Computed values

## AlPdLa2 (P4/mmm)
r²SCAN results
5d-projected electron count per La site in the occupied bands: 2.2
lanthanum 5d band centre (filled states only, Fermi level at zero): -1.95 eV
4f-projected electron count per La site in the occupied bands: 0.2
lanthanum 4f band centre (filled states only, Fermi level at zero): -1.53 eV
4d-projected electron count per Pd site in the occupied bands: 9.2
palladium 4d band centre (filled states only, Fermi level at zero): -3.14 eV

## Lu2Si2O7 (C2/m), interstitial O, in the growth that favours it most
r2SCAN with HSE06 band edges results
remark: further charges may be stable
E_form (E_F at midgap): 1.43 eV

## C14H6Ag2N2O10U (P-1)
r2SCAN+rVV10 results
4d-projected electron count per Ag site in the occupied bands: 9.9
occupied Ag 4d band center relative to the valence band maximum: -1.20 eV
6d-projected electron count per U site in the occupied bands: 1.8
occupied U 6d band center relative to the valence band maximum: -4.07 eV
5f-projected electron count per U site in the occupied bands: 2.6
occupied U 5f band center relative to the valence band maximum: -2.43 eV

## RhMnTeO6 (P-31c)
r2SCAN+U results
per-axis rms displacement of Mn atoms from equilibrium at 0 K: 0.043 Å
per-axis rms displacement of Rh atoms from equilibrium at 0 K: 0.031 Å
per-axis rms displacement of Te atoms from equilibrium at 0 K: 0.029 Å
per-axis rms displacement of O atoms from equilibrium at 0 K: 0.054 Å

## Ni5O12As2 (C2/m), (110) slab, outermost layer O, subsurface O
r²SCAN results
Ni magnetic moment (topmost sites, within atomic spheres): 0.77 Bohr magnetons

## Fe7Zr6 (R-3m)
r²SCAN results
Zr 4d partial density of states at the Fermi level per eV per Zr atom: 0.63
Fe 3d partial density of states at the Fermi level per eV per Fe atom: 0.41

## Ga4CdSb4S (R3m)
r²SCAN results
mass density: 5.360 g/cm3
mean nearest-neighbour distance: 2.578 Å
unit-cell edge length a: 4.311 Å
unit cell dimension c: 52.57 Å
S-site bond length averaged over the 4 nearest neighbours: 2.566 Å

## Pnnm NiSb2(010) on P3121 GeO2(10-10)
r2SCAN+rVV10 with HSE06 band edges results
remark: this method failed a lab check: a barrier's change between two metals on one substrate
n-type barrier height: 1.73 eV
p-type barrier height: 3.70 eV